DFT results

Formula  Space group  Case  Functional  Remark  Result  experimental value
AuGa<sub>2</sub>Nb  P4/mmm, tetragonal  -  r²SCAN  -  quadrupole coupling size (Ga) 38.2 MHz; highest NQR line (Ga) 19.2 MHz  -
C<sub>10</sub>H<sub>21</sub>NO<sub>7</sub>Zn  P-1, triclinic  -  r²SCAN+rVV10  -  distance to the next valence band 0.01 eV  -
O<sub>3</sub>Rb<sub>2</sub>Te  C2/m, monoclinic  -  r²SCAN  -  electron effective mass 1.40 m_e  -
Ti<sub>5</sub>Ge<sub>3</sub> contact to ZnTe(001)  -  -  r²SCAN  -  interface energy 0.84 J/m²  -
Au<sub>4</sub>Ba<sub>2</sub>Ge<sub>5</sub>  Fmmm, orthorhombic  -  r²SCAN  -  field gradient Vzz (Ba) 4.93 ×10²¹ V/m²; field gradient's asymmetry (Ba) 0.69; quadrupole coupling size (Ba) 28.1 MHz; highest NQR line (Ba) 15.1 MHz  -
Y4Ni2AlGe4  C2/m  -  r²SCAN  -  formation energy -0.8 eV/atom  -
ZrZnSb2  P4/mmm  -  r²SCAN  -  volume 22 Å³/atom  -
Ga<sub>4</sub>ScTi<sub>2</sub>  I4/mmm, tetragonal  (101) face, terminated by 2 Ga over Ti  r²SCAN  -  moment within spheres of topmost atoms (Ti) 0.85 μB  -
AuPt<sub>2</sub>Zn<sub>3</sub>  P4/mmm, tetragonal  -  r²SCAN  -  permittivity at 633 nm (ε1) -11; permittivity at 633 nm (ε2) 9.6  -
SrCaZn2  Fm-3m  -  r²SCAN  -  absorption of a small sphere in water (400 to 700 nm) 35 μm²/μm³; absorption of a small sphere in water (700 to 1350 nm) 8.2 μm²/μm³  -
F<sub>6</sub>TiV  R-3, rhombohedral  -  r²SCAN+U  -  electrons per atom (filled shells, Ti 3d) 1.7; band centre from the valence band top (filled shells, Ti 3d) -6.75 eV; electrons per atom (filled shells, V 3d) 3.2; band centre from the valence band top (filled shells, V 3d) -1.08 eV; electrons per atom (filled shells, F 2p) 5.6; band centre from the valence band top (filled shells, F 2p) -6.23 eV  -
Cs<sub>2</sub>H<sub>2</sub>Pd  I4/mmm, tetragonal  -  r²SCAN+rVV10  -  energy above hull 0.0 meV/atom; cohesive energy 2.45 eV/atom; density 4.82 g/cm³  -
AgGeS<sub>7</sub>Y<sub>3</sub>  P6<sub>3</sub>, hexagonal  -  r²SCAN  -  rms displacement along one axis at 298 K (Ag) 0.114 Å; rms displacement along one axis at 298 K (Y) 0.094 Å; rms displacement along one axis at 298 K (Ge) 0.083 Å; rms displacement along one axis at 298 K (S) 0.092 Å  -
ordered Mg<sub>0.25</sub>Zn<sub>0.75</sub>S<sub>0.5</sub>Te<sub>0.5</sub>  Amm2, orthorhombic  -  HSE06  -  volume 25 Å³/atom  -
N<sub>2</sub>Sr<sub>3</sub>  C2/m, monoclinic  -  HSE06  -  calculated least direct gap 1.71 eV; calculated band gap with spin-orbit coupling 1.59 eV  -
CdMg<sub>2</sub>S<sub>2</sub>Se  Cmc2<sub>1</sub>, orthorhombic  Va<sub>Mg</sub> center, under the most favorable growth conditions for the defect  r²SCAN+rVV10 with HSE06 band edges  further charges may be stable  formation energy with Fermi level in mid gap 1.91 eV  -
Ba2Zn3Ga2  C2/m  -  r²SCAN  -  quadrupole coupling size (Ga) 15.2 MHz; highest NQR line (Ga) 7.61 MHz  -
CuGeLa  P-6m2, hexagonal  -  r²SCAN  -  absorption of a small sphere in water (400 to 700 nm) 16 μm²/μm³; absorption of a small sphere in water (700 to 1350 nm) 6.0 μm²/μm³  -
NbSe<sub>3</sub>Sn<sub>2</sub>Te<sub>3</sub>  P3m1, trigonal  -  HSE06  -  calculated band gap 0.0 eV  -
Cu14Sc14O37  P1  -  r²SCAN  -  magnetisation 0.00 T; spin polarisation at Fermi level -17 %  -
Li<sub>2</sub>Mg<sub>2</sub>O<sub>12</sub>S<sub>3</sub>  Pbcn, orthorhombic  Va<sub>Li</sub> center  r²SCAN with HSE06 band edges  further charges may be stable  transition level above valence band (0/-1) 2.05 eV; transition level below conduction band (0/-1) 5.72 eV  -
Al<sub>4</sub>H<sub>4</sub>SSe<sub>3</sub>  P1, triclinic  -  r²SCAN  doubtful: it includes the strain energy of another functional's geometry  formation energy -0.6 eV/atom  -
BaCuScSe<sub>3</sub>  Cmcm, orthorhombic  -  r²SCAN  without LO-TO splitting  highest zone-center phonon 248 cm-1  -
ordered K<sub>0.5</sub>Na<sub>0.5</sub>GaBr<sub>4</sub>  R-3, rhombohedral  -  r²SCAN+rVV10  -  formation energy -1.3 eV/atom  -
Ta3FeNi  Cmme  2 + 2 superlattice  PET-OMat-S (machine-learned potential)  -  bulk modulus 185 GPa  -
TeO3  Pnna  -  r²SCAN  -  energy above hull 42 meV/atom; cohesive energy 3.59 eV/atom; density 5.63 g/cm³; formation energy with spin-orbit coupling -0.872 eV/atom  TeO3 (R-3c): formation enthalpy = -83.6 kcal/mol, or -0.906 eV/atom; TeO3 (amorphous, α): density = 5.075 g/cm³ (289 K)
β-OsP4  P-1  -  r²SCAN  -  energy above hull 0.0 meV/atom; cohesive energy 4.80 eV/atom; density 6.66 g/cm³; formation energy with spin-orbit coupling -0.456 eV/atom  density = 6.73 g/cm³ (h (triclinic), 298 K, X-ray density)
ternary skutterudite Ge<sub>3</sub>Ir<sub>2</sub>S<sub>3</sub>  -  Va<sub>S</sub> center, at (0.03, 0.19, 0.83), Wyckoff 18f  r²SCAN with HSE06 band edges  further charges may be stable  unpaired electrons (charge 0) 0.00; unpaired electrons (charge -1) 1  -
InIrO<sub>6</sub>Pd  P-31c, trigonal  -  r²SCAN  -  electrons per atom (filled shells, Ir 5d) 6.3; band centre from the Fermi level (filled shells, Ir 5d) -4.62 eV; electrons per atom (filled shells, O 2p) 4.8; band centre from the Fermi level (filled shells, O 2p) -4.32 eV  -
F<sub>5</sub>MnZn  C2/c, monoclinic  -  r²SCAN+U shifted to the HSE06 gap  -  refractive index at long wavelengths 1.56; electronic permittivity 2.42; refractive index at 589 nm 1.58; birefringence at long wavelengths 0.151; birefringence at 589 nm 0.169; Abbe number 36  -
BeS<sub>2</sub>Zn  Cm, monoclinic  -  r²SCAN  -  mean phonon frequency (Zn) 158 cm-1; mean phonon frequency (Be) 475 cm-1; mean phonon frequency (S) 288 cm-1  -
VWPt4  P4/mmm  -  r²SCAN  -  field gradient Vzz (V) -0.90 ×10²¹ V/m²; field gradient's asymmetry (V) 0.00  -